{"compound": "tetragonal MgVPd2", "space_group": "#123", "method": "r²SCAN", "DOS at the Fermi level [per eV per atom]": 0.50}
{"compound": "rhombohedral LaAuBi", "space_group": "#166", "method": "r2SCAN+rVV10", "DOS at the Fermi level [per eV per atom]": 0.26}
{"compound": "CuAg2Zn6", "space_group": "Cmmm", "method": "r²SCAN", "DOS at the Fermi level [per eV per atom]": 0.25}
{"compound": "hexagonal SrPtSb", "space_group": "#187", "method": "r2SCAN+rVV10", "DOS at the Fermi level [per eV per atom]": 0.58}
{"compound": "tetragonal SrSc4Cu5", "space_group": "#123", "method": "r²SCAN", "DOS at the Fermi level [per eV per atom]": 0.68}
{"compound": "monoclinic ordered TiGe0.25Si0.75", "space_group": "#11", "method": "r²SCAN", "DOS at the Fermi level [per eV per atom]": 0.23}
{"compound": "monoclinic Nb2PdS6", "space_group": "#12", "method": "r2SCAN+rVV10", "DOS at the Fermi level [per eV per atom]": 0.14}
{"compound": "orthorhombic Y3Ag2Sn", "space_group": "#65", "method": "r²SCAN", "DOS at the Fermi level [per eV per atom]": 0.79}
{"compound": "tetragonal Ti2Ag", "space_group": "#139", "method": "r²SCAN", "DOS at the Fermi level [per eV per atom]": 0.54}
{"compound": "tetragonal MgAg4Zn2", "space_group": "#139", "method": "r²SCAN", "DOS at the Fermi level [per eV per atom]": 0.31}
{"compound": "tetragonal Zr5Mo", "space_group": "#123", "method": "r²SCAN", "DOS at the Fermi level [per eV per atom]": 1.50}
{"compound": "tetragonal CaFeBN", "space_group": "#129", "method": "r²SCAN", "DOS at the Fermi level [per eV per atom]": 0.29}